BiGaTe2Se in P3m1 by HSE06+D3 -> net magnetisation per formula unit 0.00 μB
AgCaF8Li2 in No. 12 by r2SCAN -> net magnetisation per formula unit 0.00 μB
sodium uranate(V) (NaUO3) in No. 221 by LDA (remark: another spin order may be lower) -> net magnetisation 1.0 μB per formula unit
Ni3O8Pb2Zr2 in No. 139 by PBEsol -> total magnetic moment 0.32 μB/formula unit
Nb2BS in P63/mmc by r2SCAN -> net moment per formula unit 0.00 μB
Co2Ge2PdPt in No. 99 by r2SCAN -> magnetic moment 0.00 μB/formula unit
As3Mn7 in No. 186 by r²SCAN+rVV10 -> net moment 0.00 μB/formula unit
NaGeN in P63mc by r2SCAN -> magnetic moment 0.00 μB/formula unit
FeNiO2 in C2/m by PBEsol -> total spin moment 0.00 μB/formula unit
AsCuGa2S2 in No. 119 by r²SCAN+rVV10 -> net magnetic moment 0.00 μB/formula unit
CoHf2In in No. 123 by r2SCAN -> net magnetic moment 1.36 μB/formula unit
Ba6Hf4O13 in P4/mmm by r2SCAN -> magnetic moment 0.00 μB per formula unit
HfTi2Nb in P21/m by r2SCAN -> net moment 0.00 μB/formula unit
As4Mn5 in No. 36 by r2SCAN -> total spin moment per formula unit 3.7 μB
La2NaS10Ta3Zr2 in No. 8 by r2SCAN -> net magnetisation 0.00 μB per formula unit
CsErO2 in No. 166 by r2SCAN (remark: another spin order may be lower) -> magnetic moment 3.0 μB per formula unit